First-principles data

## NaLaHfZrO6 (I-4)
MACE-MPA-0 (machine-learned potential) results
unit-cell volume: 274.3 Å³
number of atoms in the cell: 20

## FeCoLa2O6 (C2/m, monoclinic)
r2SCAN+U results
unit-cell volume (20 atoms): 231.6 Å³
volume per atom: 11.58 Å³

## AgInSe2 (R-3m)
r2SCAN meta-GGA results
unit-cell volume (hexagonal axes): 270.8 Å³
number of atoms in the cell: 12
volume per atom: 22.57 Å³

## BaMgCdSb2 (F222)
MACE-MPA-0 (machine-learned potential) results
unit-cell volume: 635.3 Å³
number of atoms in the cell: 20

## sodium azide (C2/m, monoclinic)
DFT (PBEsol) results
unit-cell volume: 115.3 Å³
number of formula units Z: 2
volume per atom: 14.41 Å³

## NbTaSSe3 (P3m1, trigonal)
HSE06+D3(BJ) results
unit-cell volume: 120.1 Å³
number of formula units Z: 1

## Al3CuRh2W2 (P4mm, tetragonal)
HSE06 hybrid DFT results
unit-cell volume: 114.5 Å³
number of atoms in the cell: 8

## C14 Mn2Ti
DFT (PBE) results
unit-cell volume: 151.6 Å³
number of formula units Z: 4